First-principles data

RaCaPd2O6 in P3m1; HSE06 hybrid DFT; frequency of the lowest Γ-point optical mode (negative values denote imaginary frequencies): -106.9 cm-1
AgAl2GaZn in P2_1/m, monoclinic; r2SCAN meta-GGA; interband part of Im ε(ω) at a photon energy of 3 eV: 9.5; interband part of Im ε(ω) at a photon energy of 5 eV: 2.2
MgSrZn in P4/nmm, tetragonal; DFT (PBEsol) (remark: without LO-TO splitting); highest optical phonon frequency at Γ: 228 cm-1
Li2C2N8·2H2O in P-1, triclinic; GW (G0W0 from r2SCAN); calculated bandgap energy: 7.3 eV
MgCd3Ir4Rh4Al4 in P-43m; PET-OMat-S (machine-learned potential); cell volume per atom: 15 Å³/atom
CuWO3 in P-4, no spin; r2SCAN meta-GGA; cell volume per atom: 14 Å³/atom
ordered HgSe0.8S0.2(10-11) in R3m, rhombohedral, terminated by half a layer of Hg, with Se, Hg, Se, Hg, Se, Hg and S beneath and, on the other side, terminated by half a layer of Hg, with Se, Hg and S beneath; r2SCAN+rVV10; average surface energy: 0.38 J/m²; average of the principal surface stresses (mean of both faces, tension positive): 0.2 N/m
ZnGaAsS in R3m, temperature: 300, mass of: S, mass: 75.0; Boltzmann equation in r2SCAN+rVV10, with S's mass set to 75; orientation-averaged phonon thermal conductivity at 300 K from the Boltzmann transport equation using r²SCAN and a modified mass for one element: 18.36 W/(m·K); lattice thermal conductivity along the most conductive direction at 300 K (BTE, r2SCAN, atomic mass of one element changed): 18.54 W/(m·K); lowest directional κL at 300 K (r2SCAN, phonon BTE, mass of one element altered): 18.02 W/(m·K); ratio of κph along the most conductive direction to that along the least conductive at 300 K with one element assigned a different mass (Boltzmann transport, r²SCAN meta-GGA): 1.03; isotopically pure average lattice thermal conductivity at 300 K (r2SCAN, BTE, one element's mass changed): 18.90 W/(m·K); mean fractional linewidth ⟨Γ/ω⟩ at T = 300 K from the phonon BTE (r2SCAN, one element assigned a different mass): 0.80 %
MoS2 in P6_3/mmc, hexagonal, S-site vacancy (V_S); DD-RSH-CAM (remark: The perfect crystal gains by a distortion that a defect or a carrier set off in another calculation, so it is probably unstable at 0 K, and these numbers are for the undistorted form); transition level ε(-/0) measured from the VBM: 1.33 eV; transition level ε(-/0) measured down from the CBM: 0.50 eV
GaLa4Rh2 in Cc, monoclinic; r2SCAN meta-GGA; plasma frequency: 1.68 eV; RMS Fermi velocity: 1.88 ×10⁵ m/s; product of resistivity and mean free path: 34.9 ×10⁻¹⁶ Ω m²; minimum plasma energy ħω_p: 1.51 eV; largest principal plasma frequency: 1.89 eV; resistivity–mean free path product along the best axis: 29.1 ×10⁻¹⁶ Ω m²
CrO6VW in P-31c, trigonal; r2SCAN+SOC; spin magnetisation: 0.62 T
SSeSnZn in P3m1, trigonal, (0001)-plane biaxial strain: +1%; evGW0@r2SCAN; calculated bandgap energy: 1.6 eV
AlAs4Y3 in R3m, rhombohedral; r2SCAN meta-GGA; directionally averaged hole effective mass (harmonic mean): 1.563 m0
InLa5S8 in I-4, tetragonal; r2SCAN meta-GGA; rms vibrational amplitude of lanthanum along a single axis at T = 0 K: 0.037 Å; rms vibrational amplitude of indium along a single axis at T = 0 K: 0.049 Å; rms vibrational amplitude of sulfur along a single axis at T = 0 K: 0.055 Å
Ba2BiGaO6 in Fm-3m, cubic; r2SCAN meta-GGA; principal EFG component Vzz at the Ba site: 0.00 ×10²¹ V/m²; principal EFG component Vzz at the Bi site: 0.00 ×10²¹ V/m²; principal EFG component Vzz at the Ga site: 0.00 ×10²¹ V/m²; principal EFG component Vzz at the O site: 13.2 ×10²¹ V/m²; electric field gradient asymmetry η at the oxygen nucleus: 0.00; magnitude of the O quadrupole coupling constant: 8.14 MHz
chalcopyrite-type CuN2P; B3LYP; total magnetic moment per atom: 0.0 μB per atom
Zr3S2SeTe3 in Cm, at 6 GPa; DFT-LDA; DOS near EF (about ±0.2 eV): 0.541 states/eV per atom
Sc2CrRh9 in P4/mmm; r2SCAN meta-GGA; cell volume per atom: 14 Å³/atom
Au4CuIn in C2/m, monoclinic; r2SCAN+SOC; cell volume per atom: 17 Å³/atom
CoFe7 in R-3m, rhombohedral; r2SCAN meta-GGA; calculated density: 8.06 g/cm³
Cd4HgSe2Te3 in R3m, rhombohedral; r2SCAN meta-GGA; frequency of the lowest Γ-point optical mode (negative values denote imaginary frequencies): 17.69 cm-1; Tr(κL)/3 at 300 K: 1.652 W/(m·K); 300 K lattice thermal conductivity (LTC) transverse to the c axis: 1.859 W/(m·K); mean κ_lat of the monoisotopic crystal at T = 300 K: 1.665 W/(m·K)
KCeSiS4 in P21, at 600 K; r2SCAN+rVV10; Λ_median of heat-carrying phonons: 6.7 nm; median phonon group velocity (heat-carrying modes): 2.0 km s⁻¹; median τ of heat-carrying phonons: 2.9 ps
Ba2O6PbW in C2/m, monoclinic; r2SCAN shifted to the HSE06 gap+SOC; long-wavelength refractive index: 2.29; optical permittivity ε_opt: 5.23; refractive index at a wavelength of 589 nm: 2.42; Δn (long-wavelength limit): 0.026; optical birefringence at 589 nm: 0.025; direct optical absorption onset E_onset at 1 μm⁻¹: 2.78 eV
LaWN3 in R3c; r2SCAN meta-GGA; strongest infrared line wavenumber: 257 cm-1; intensity of the strongest infrared line: 7859 km/mol; total infrared absorption intensity: 16269 km/mol; highest polar longitudinal optical phonon frequency: 825 cm-1
dicobalt boride (101) (I4/mcm)/lanthanum copper oxyselenide (102) (P4/nmm) junction; r2SCAN+rVV10; minimum distance across the interface d_min: 1.89 Å; interface dipole potential: 1.03 eV
perovskite O3TiY, Si-for-O substitution (Si_O) (4-fold site), 1-in-24 replacement; PBEsol+DMFT; maximum long-time d-shell magnetic moment in the paramagnetic phase: 0.899 μB; maximum equal-time d-shell moment: 1.368 μB
ScRh3(100) (Pm-3m)/zirconia(001) (P4_2/nmc) junction; r2SCAN+rVV10; minimum distance across the interface d_min: 2.01 Å; interface dipole potential: 0.336 eV
44.6SiO2–20.5Y2O3–34.9HfO2 glass (mol%); r2SCAN+rVV10 (remark: a learned potential made the glass); cv (harmonic, 500 K): 0.497 J/g·K; cv (harmonic, 600 K): 0.519 J/g·K
GaN3Sr3 in P6_3/m, hexagonal, H in an interstitial position (H_i); DD-RSH-CAM; transition level ε(0/+) measured from the VBM: 1.72 eV; transition level ε(0/+) measured down from the CBM: 0.02 eV
Ag2LaSi2 in I4/mmm, tetragonal; DFT (PBEsol); bulk modulus K: 106 GPa
BaMn3O6 in C2/m; r2SCAN meta-GGA (remark: the magnetic order is undecided); total magnetic moment per atom: 0.4 μB per atom
Ti2VRh in P4/mmm; DFT (PBEsol) (remark: without LO-TO splitting); highest optical phonon frequency at Γ: 305 cm-1